Simulation summary

Compound; Symmetry; Method; Result
lanthanum yttrium manganese silicide (LaYMn₂Si₂); P4mm, #99; r²SCAN; "E_above_hull 18 meV/atom; cohesive energy (E_coh) 4.60 eV/atom; electronic density of states at the Fermi level N(E_F) 0.53 per eV per atom; bare Sommerfeld coefficient 7.56 mJ/(mol K²); density 5.25 g cm⁻³"
barium zinc aluminum silicide (BaZnAlSi₂); I4̄m2, #119; r²SCAN; "E_above_hull 73 meV/atom; cohesive energy (E_coh) 3.58 eV/atom; electronic density of states at the Fermi level N(E_F) 0.39 per eV per atom; bare Sommerfeld coefficient 4.55 mJ/(mol K²); density 4.54 g cm⁻³"
La₅Si₂Te; I4/mcm, #140; r²SCAN; "E_above_hull 42 meV/atom; cohesive energy (E_coh) 4.80 eV/atom; electronic density of states at the Fermi level N(E_F) 0.67 per eV per atom; bare Sommerfeld coefficient 12.64 mJ/(mol K²); density 6.04 g cm⁻³; DFT+SOC formation energy -0.887 eV/atom"
Zr-Mn compound ZrMn; Fd3̄m, #227; r²SCAN; "E_above_hull 20 meV/atom; cohesive energy (E_coh) 4.57 eV/atom; electronic density of states at the Fermi level N(E_F) 0.71 per eV per atom; bare Sommerfeld coefficient 3.36 mJ/(mol K²); density 6.53 g cm⁻³"
Rb6Au2O; P21/c; r²SCAN; "E_above_hull 19 meV/atom; cohesive energy (E_coh) 2.07 eV/atom; electronic density of states at the Fermi level N(E_F) 0.51 per eV per atom; bare Sommerfeld coefficient 10.80 mJ/(mol K²); density 3.98 g cm⁻³; DFT+SOC formation energy -0.474 eV/atom"
Ni5ZnAl6; Cmmm; r²SCAN; "E_above_hull 57 meV/atom; cohesive energy (E_coh) 4.41 eV/atom; electronic density of states at the Fermi level N(E_F) 0.29 per eV per atom; bare Sommerfeld coefficient 8.3 mJ/(mol K²); density 5.94 g cm⁻³"
V-Cr-Ga compound V₅CrGa₂; P4̄m2, #115; r²SCAN; "E_above_hull 33 meV/atom; cohesive energy (E_coh) 4.28 eV/atom; electronic density of states at the Fermi level N(E_F) 0.69 per eV per atom; bare Sommerfeld coefficient 12.88 mJ/(mol K²); density 6.67 g cm⁻³"
Gd₂CoSiI₂; P3m1, #156; r2SCAN+rVV10; "E_above_hull 0.0 meV/atom; cohesive energy (E_coh) 4.68 eV/atom; electronic density of states at the Fermi level N(E_F) 0.29 per eV per atom; bare Sommerfeld coefficient 4.20 mJ/(mol K²); density 6.69 g cm⁻³; DFT+SOC formation energy -1.122 eV/atom"
Ba3PdIn2; C2/c; r²SCAN; "E_above_hull 42 meV/atom; cohesive energy (E_coh) 3.04 eV/atom; electronic density of states at the Fermi level N(E_F) 0.65 per eV per atom; bare Sommerfeld coefficient 9.12 mJ/(mol K²); density 5.44 g cm⁻³"
Co-Ir compound Co₂Ir; Cm, #8; r²SCAN; "E_above_hull 22 meV/atom; cohesive energy (E_coh) 5.50 eV/atom; electronic density of states at the Fermi level N(E_F) 0.78 per eV per atom; bare Sommerfeld coefficient 5.52 mJ/(mol K²); density 14.09 g cm⁻³; DFT+SOC formation energy 0.015 eV/atom"
calcium rhodium germanide (Ca₄RhGe); C2/c, #15; r²SCAN; "E_above_hull 48 meV/atom; cohesive energy (E_coh) 3.44 eV/atom; electronic density of states at the Fermi level N(E_F) 0.48 per eV per atom; bare Sommerfeld coefficient 6.78 mJ/(mol K²); density 3.29 g cm⁻³"
Ni3Ga2Te2; R-3m; r²SCAN; "E_above_hull 300 meV/atom; cohesive energy (E_coh) 3.50 eV/atom; electronic density of states at the Fermi level N(E_F) 0.47 per eV per atom; bare Sommerfeld coefficient 7.84 mJ/(mol K²); density 6.68 g cm⁻³; DFT+SOC formation energy -0.046 eV/atom"